compound; symmetry; system; method; result
H2P2ZrO6; P-3; sheet, 1 layer; rVV10; cleavage energy 0.31 J/m^2
orthorhombic GaAlO3 (gallium aluminum oxide); Pna2_1; Ga vacancy, site at 0.18 0.84 0.19, multiplicity 4, Wyckoff letter a; r2SCAN with HSE06 band edges; "triple acceptor level (2-/3-) above Ev 3.13 eV; triple acceptor level (2-/3-) below Ec 2.15 eV"
MgHN; Ama2; -; vdW-DF3-opt1; E_f -0.76 eV/atom
NaF(100) [Fm-3m]/RbNdO2(0001) [R-3m]; -; -; r2SCAN+rVV10; "separation work 0.142 J/m^2; shortest interatomic distance across the interface 3.07 Å; interfacial dipole shift -0.0168 eV"